BaSr11Lu24O48 (space group Imm2) by r²SCAN => formation energy -3.6 eV atom⁻¹
NiMo6Te8 (space group P1) by r²SCAN => Ni 3d PDOS at EF (states/eV/Ni atom) 0.48, Mo 4d PDOS at EF (states/eV/Mo atom) 0.26, Te 5s PDOS at EF (states/eV/Te atom) 0.008, Te 5p PDOS at EF (states/eV/Te atom) 0.16
TlNbOBr4 (space group C2) by r2SCAN + spin-orbit coupling => undoped conductivity σ divided by scattering time τ at 600 K 4.4e-05 ×10¹⁸ per Ω m s, undoped conductivity σ divided by scattering time τ at 900 K 0.0041 ×10¹⁸ per Ω m s
C16H11AgN4O3 (space group P-1) by r2SCAN+rVV10 => V/N 11 Å³ per atom
CsLiMgO2 (space group C2/m) by HISS => computed minimum direct band gap 6.088 eV
SmO(OH) (space group P21/m) by r2SCAN shifted to the HSE06 gap => RI (long-wavelength limit) 1.85, high-frequency relative permittivity 3.44, refractive index at 589 nm 1.88, long-wavelength birefringence 0.054, birefringence (λ = 589 nm) 0.056, constringence 47
Sc3MgN (space group P21/m) by r²SCAN => intraband plasma frequency 1.90 eV, rms band velocity at the Fermi level 2.15 ×10⁵ m/s, ρ0λ product 31.7 ×10⁻¹⁶ Ω m², lowest free-carrier plasma energy 0.84 eV, largest principal plasma frequency 2.33 eV, resistivity × MFP along the best axis 20.7 ×10⁻¹⁶ Ω m²
HoNiAl2 (space group Cmcm) by r²SCAN => energy width ΔE of the hyperbolic window 0.00 eV, average interband contribution to Im(ε) in the 800–2500 nm range 27
La3ScSi2 (space group Immm) by r²SCAN => density of states at the Fermi level 0.74 per eV per atom
ZnSe by revPBE+D3 => formation energy -0.6 eV atom⁻¹ [measured: formation enthalpy -163.2 kJ/mol (zincblende, 300 K)]
Ag7In2Ga2Sn (space group Cmmm), Pt replacing Ag (next to 8 Ag and 4 Sn), 1 in 14 by r2SCAN+SOC => near-Fermi-level density of states (DOS, window half-width ≈ 0.4 eV) 0.295 states/eV per atom
Nb2Mo2O11(110) (space group Cm) by r²SCAN (remark: may be polar) => surface energy γ 0.7 J/m^2